* TaW5O18(NO2) (Cmm2): r2SCAN+U energy of formation -2.0 eV per atom
* Ba3CuGa3 (C2/m, No. 12): DFT-r2SCAN volume 31 Å³ per atom